Pd14TiZr (P4/mmm) was studied in DFT-LDA, where its density of electronic states g(E) within roughly 0.4 eV on either side of the Fermi level equals 0.987 states/eV per atom.
A neutral oxygen-site vacancy in CuOY3 (Cmcm) (30-atom cell) was studied in r2SCAN+rVV10, where its density of electronic states g(E) within roughly 0.4 eV on either side of the Fermi level equals 0.797 states/eV per atom.
A cadmium-on-zinc substitution in CuYZn (P31m) (1 in 9) was studied in HISS, where its density of electronic states g(E) within roughly 0.4 eV on either side of the Fermi level equals 0.552 states/eV per atom.
CoIr2 (C2/m) was studied in r²SCAN, where its density of electronic states g(E) within roughly 0.4 eV on either side of the Fermi level equals 1.011 states/eV per atom, its spin polarization near E_F equals -5.19 % and its highest spin moment of any atom equals 2.033 μB.
AlCu2Mg (C2/m) was studied in r²SCAN, where its density of electronic states g(E) within roughly 0.4 eV on either side of the Fermi level equals 0.222 states/eV per atom and its largest normal-mode wavenumber at the simulation cell's Brillouin-zone center equals 333.0 cm-1.
Al3Cu2GaO8 (R-3m) was studied in GGA-PBEsol, where its density of electronic states g(E) within roughly 0.4 eV on either side of the Fermi level equals 0.472 states/eV per atom, its spin polarization near E_F equals -69.88 %, its VRH shear modulus G equals 55.91 GPa, its E_VRH equals 153.0 GPa, its largest normal-mode wavenumber at the simulation cell's Brillouin-zone center equals 705.9 cm-1 and its highest spin moment of any atom equals 0.625 μB.
Within DFT-LDA, Cu3Nb2Ru (P63/mmc) is found to have a density of electronic states g(E) within roughly 0.4 eV on either side of the Fermi level of 0.927 states/eV per atom.
Within GAM, a neutral scandium-site vacancy (13-fold site) in Ni3Sc2Sn2 (R3m) (28-atom cell) is found to have a density of electronic states g(E) within roughly 0.4 eV on either side of the Fermi level of 0.720 states/eV per atom.